Task: estimate the DFT (r2SCAN) result for Ba2Ni2Ag (Immm, #71) (remark: metallic, and in good metals electrons carry most of the heat).
Answer: K/μ 2.15, longitudinal sound velocity 2.59 km s⁻¹, sound velocity vT (shear mode) 1.39 km s⁻¹, average sound velocity 1.55 km s⁻¹, Debye temperature θD 158 K and minimum lattice contribution to the thermal conductivity 0.35 W/(m·K)

Task: estimate the r²SCAN+rVV10 result for La5PSe4 (I4/mmm, #139) (remark: metallic, and in good metals electrons carry most of the heat).
Answer: K/μ 1.96, longitudinal sound velocity 4.56 km s⁻¹, sound velocity vT (shear mode) 2.51 km s⁻¹, average sound velocity 2.80 km s⁻¹, Debye temperature θD 274 K and minimum lattice contribution to the thermal conductivity 0.58 W/(m·K)

Task: estimate the DFT (r2SCAN) result for Hf2NbPd (P4/mmm, #123) (remark: metallic, and in good metals electrons carry most of the heat).
Answer: K/μ 3.67, longitudinal sound velocity 4.05 km s⁻¹, sound velocity vT (shear mode) 1.81 km s⁻¹, average sound velocity 2.05 km s⁻¹, Debye temperature θD 229 K and minimum lattice contribution to the thermal conductivity 0.60 W/(m·K)

Task: estimate the r²SCAN+rVV10 result for Rb3AsSe16 (Fd-3, #203).
Answer: K/μ 2.44, longitudinal sound velocity 2.59 km s⁻¹, sound velocity vT (shear mode) 1.33 km s⁻¹, average sound velocity 1.49 km s⁻¹, Debye temperature θD 145 K and minimum lattice contribution to the thermal conductivity 0.31 W/(m·K)

Q: What does DFT (r2SCAN) give for MgIn4 (I4/m) (remark: metallic, and in good metals electrons carry most of the heat)?
A: The K/μ is 7.86, the longitudinal sound velocity is 2.82 km s⁻¹, the sound velocity vT (shear mode) is 0.93 km s⁻¹, the average sound velocity is 1.06 km s⁻¹, the Debye temperature θD is 108 K and the minimum lattice contribution to the thermal conductivity is 0.31 W/(m·K).

Task: estimate the DFT (r2SCAN) result for Sr3Mg2In7 (R-3m, #166) (remark: metallic, and in good metals electrons carry most of the heat).
Answer: K/μ 1.84, longitudinal sound velocity 3.56 km s⁻¹, sound velocity vT (shear mode) 2.00 km s⁻¹, average sound velocity 2.22 km s⁻¹, Debye temperature θD 218 K and minimum lattice contribution to the thermal conductivity 0.46 W/(m·K)

Task: estimate the r²SCAN+rVV10 result for HgCdSe2 (R3m, #160).
Answer: K/μ 4.01, longitudinal sound velocity 3.24 km s⁻¹, sound velocity vT (shear mode) 1.40 km s⁻¹, average sound velocity 1.58 km s⁻¹, Debye temperature θD 154 K and minimum lattice contribution to the thermal conductivity 0.36 W/(m·K)

Task: estimate the DFT (r2SCAN) result for Ba5LaO6 (C2/m) (remark: metallic, and in good metals electrons carry most of the heat).
Answer: K/μ 2.03, longitudinal sound velocity 4.63 km s⁻¹, sound velocity vT (shear mode) 2.52 km s⁻¹, average sound velocity 2.81 km s⁻¹, Debye temperature θD 307 K and minimum lattice contribution to the thermal conductivity 0.72 W/(m·K)

Q: What does DFT (r2SCAN) give for Cu7Ag (I4/mmm, #139) (remark: metallic, and in good metals electrons carry most of the heat)?
A: The K/μ is 3.07, the longitudinal sound velocity is 4.82 km s⁻¹, the sound velocity vT (shear mode) is 2.30 km s⁻¹, the average sound velocity is 2.58 km s⁻¹, the Debye temperature θD is 334 K and the minimum lattice contribution to the thermal conductivity is 0.99 W/(m·K).

Q: What does r²SCAN+rVV10 give for CsDy(C2O4)(SO4)·H2O (P21/c)?
A: The K/μ is 1.93, the longitudinal sound velocity is 4.17 km s⁻¹, the sound velocity vT (shear mode) is 2.31 km s⁻¹, the average sound velocity is 2.58 km s⁻¹, the Debye temperature θD is 326 K and the minimum lattice contribution to the thermal conductivity is 0.88 W/(m·K).

Task: estimate the DFT (r2SCAN) result for Zr4Cu3Ga (Pmm2, #25) (remark: metallic, and in good metals electrons carry most of the heat).
Answer: K/μ 3.26, longitudinal sound velocity 4.90 km s⁻¹, sound velocity vT (shear mode) 2.28 km s⁻¹, average sound velocity 2.57 km s⁻¹, Debye temperature θD 293 K and minimum lattice contribution to the thermal conductivity 0.77 W/(m·K)

Task: estimate the DFT (r2SCAN) result for ScTa2NbC4 (P2/m, #10) (remark: metallic, and in good metals electrons carry most of the heat).
Answer: K/μ 1.34, longitudinal sound velocity 7.57 km s⁻¹, sound velocity vT (shear mode) 4.64 km s⁻¹, average sound velocity 5.12 km s⁻¹, Debye temperature θD 678 K and minimum lattice contribution to the thermal conductivity 1.9 W/(m·K)

Task: estimate the r²SCAN+rVV10 result for PdPtTe3 (R-3m, #166) (remark: metallic, and in good metals electrons carry most of the heat).
Answer: K/μ 1.88, longitudinal sound velocity 3.39 km s⁻¹, sound velocity vT (shear mode) 1.89 km s⁻¹, average sound velocity 2.11 km s⁻¹, Debye temperature θD 218 K and minimum lattice contribution to the thermal conductivity 0.48 W/(m·K)

Q: What does r²SCAN+rVV10 give for Ga4Sb3As (P-43m, #215)?
A: The K/μ is 1.60, the longitudinal sound velocity is 4.43 km s⁻¹, the sound velocity vT (shear mode) is 2.59 km s⁻¹, the average sound velocity is 2.87 km s⁻¹, the Debye temperature θD is 285 K and the minimum lattice contribution to the thermal conductivity is 0.59 W/(m·K).

Q: What does DFT (r2SCAN) give for KNa2P3O9 (P-1, #2)?
A: The K/μ is 1.95, the longitudinal sound velocity is 4.60 km s⁻¹, the sound velocity vT (shear mode) is 2.54 km s⁻¹, the average sound velocity is 2.83 km s⁻¹, the Debye temperature θD is 356 K and the minimum lattice contribution to the thermal conductivity is 0.96 W/(m·K).

Task: estimate the DFT (r2SCAN) result for Sr5Ir2Zn5 (C2/m, #12) (remark: metallic, and in good metals electrons carry most of the heat).
Answer: K/μ 1.77, longitudinal sound velocity 3.14 km s⁻¹, sound velocity vT (shear mode) 1.79 km s⁻¹, average sound velocity 1.99 km s⁻¹, Debye temperature θD 197 K and minimum lattice contribution to the thermal conductivity 0.41 W/(m·K)